* SrGaPO [P63mc, #186], holes: r2SCAN with spin–orbit coupling thermoelectric power at 300 K and a carrier density of 1e+18 cm⁻³ 493 uV/K, thermoelectric power at 300 K and a carrier density of 1e+19 cm⁻³ 304 uV/K, thermoelectric power at 300 K and a carrier density of 1e+20 cm⁻³ 153 uV/K, thermoelectric power at 300 K and a carrier density of 1e+21 cm⁻³ 42 uV/K
* thallium cerium molybdenum oxide (TlCeMo2O8) [P-3m1, #164]: r2SCAN+U effective mass of conduction electrons within the a–b plane 1.4 m0, effective mass of electrons along the crystallographic c axis 17 m0